Calculated properties

| crystal | symmetry | system | theory | calculated Eg [eV] |
|---|---|---|---|---|
| HfZrO4 | I41md | - | DFT-HSE06 | 5.44 |
| C6H7ClN2O2 | P-1 | - | DFT-HSE06 | 4.01 |
| AlB2PAs2 | #44 | ε = +3.6% along [010], all other strain components zero | HSEsol | 1.21 |
| HgZn3Te4 | #121 | - | DFT-HSE06 | 1.62 |
| InGaB2As4 | #1 | - | DFT-HSE06 | 0.82 |
| Rb2NaZnF6 | I4/mmm | on the lattice of K2NaZnF6 | DFT-HSE06 | 0.00 |
| BaMnSe2 | #14 | - | r2SCAN+rVV10 | 2.01 |
| HfRhNiCu | #47 | (001) biaxial strain, ε∥ = +1.6%, ε⊥ = 0 | DFT-PBEsol | 0.00 |
| NaTlTiO3 | C2/c | - | DFT-HSE06 | 3.86 |
| MgHgTe2 | #166 | - | r2SCAN+rVV10 | 0.86 |
| (OF2)(PF5) | P-1 | - | r2SCAN+rVV10 | 3.99 |
| (11-20)-oriented YScSe2 surface | #160 | film thickness 9.6 Å | r2SCAN+SOC | 0.00 |
| Ba2PdPt4Ge3 | #115 | - | DFT-HSE06 | 0.00 |
| LiAg2SbSe4 | #82 | - | DFT-HSE06 | 1.17 |
| B5H11 | P21/c | - | DFT-HSE06 | 5.78 |
| BaMgAu4In2 | R-3m | - | DFT-r2SCAN | 0.00 |